[DFT-HSE06] CaMgP₂Zn in P3m1, No. 156: unit cell volume = 101.8 Å³, number of formula units Z = 1, volume per atom = 20.35 Å³
[PBE+U] Ca4Mn6O13 in Fmm2: cell volume V (92 atoms) = 1351 Å³
[MACE-MPA-0 (machine-learned potential)] Mn3PtNi4 in C2/m: cell volume = 201.5 Å³, number of formula units Z = 2, volume per atom = 12.59 Å³
[DFT-r2SCAN] CdNa₄O₆Te in C2, No. 5: volume of the conventional unit cell = 296.2 Å³, number of atoms in the cell = 24, volume per atom = 12.34 Å³
[MACE-MPA-0 (machine-learned potential)] Sn7S5SeTe in R3m: unit-cell volume (hexagonal axes, Z = 3) = 1114 Å³
[SevenNet-l3i5 (machine-learned potential)] N₆Pb₃W₂ in I4/mmm, No. 139: cell volume = 346.7 Å³, number of formula units Z = 2, volume per atom = 15.76 Å³
[DFT-r2SCAN] Ni2PtGa in P4/mmm: volume of the unit cell = 49.96 Å³, number of formula units Z = 1
[DFT-r2SCAN] CaGa₂N₂ in P6̄m2, No. 187: cell volume = 65.75 Å³, number of atoms in the cell = 5
[r2SCAN+rVV10] NdRbS₂ in R3̄m, No. 166: cell volume V (hexagonal axes, 12 atoms) = 348.5 Å³
[PET-OMAD-S (machine-learned potential)] AgBiCuK₄Sb in Cm, No. 8: unit cell volume = 527.5 Å³, number of atoms in the cell = 16, volume per atom = 32.97 Å³
[DFT-PBEsol] Cu5AlZnGa in Fmm2: unit-cell volume (32 atoms) = 395.0 Å³
[MACE-MPA-0 (machine-learned potential)] Cu₃Mo in P6₃/mmc, No. 194: cell volume V (8 atoms) = 104.8 Å³
[r2SCAN+D3(BJ)-ATM] Al₂MgSSe₃ in Cm, No. 8: conventional cell volume = 336.7 Å³, number of atoms in the cell = 14
[DFT-r2SCAN] MgCo2Sn4 in R-3m: unit cell volume (hexagonal axes) = 424.0 Å³, number of atoms in the cell = 21, volume per atom = 20.19 Å³
[PBE+D3(BJ)] MoReS₄ in P6̄m2, No. 187: unit-cell volume = 102.0 Å³, number of atoms in the cell = 6, volume per atom = 17.00 Å³
[DFT-PBEsol] KPb₂Rb₃Zn₂ in Pm, No. 6: cell volume V (8 atoms) = 306.3 Å³
[DFT-r2SCAN] CoMg in Pm3̄m, No. 221 (remark: doubtful): volume of the unit cell (2 atoms) = 28.18 Å³, volume per atom = 14.09 Å³
[DFT-r2SCAN] AsCoTe in P2₁3, No. 198: unit cell volume = 214.8 Å³, number of atoms in the cell = 12
[rev-vdW-DF2] thallium bromide in Cmcm, No. 63: unit cell volume (Z = 4) = 268.5 Å³
[SevenNet-l3i5 (machine-learned potential)] Sc2TaNbO8 in P1: unit-cell volume = 136.4 Å³, number of formula units Z = 1, volume per atom = 11.36 Å³
[DFT-PBEsol] W3VSi4 in Pmmm: volume of the conventional unit cell (Z = 1) = 110.6 Å³
[N12-SX] Li₃Sn in Fm3̄m, No. 225: unit cell volume (Z = 4) = 269.6 Å³
[r2SCAN+rVV10] CaInPuCl6 in P-31c: cell volume (18 atoms) = 568.6 Å³
[PET-OMat-S (machine-learned potential)] AsAu₆Cd in Pmm2, No. 25: volume of the unit cell = 148.6 Å³, number of atoms in the cell = 8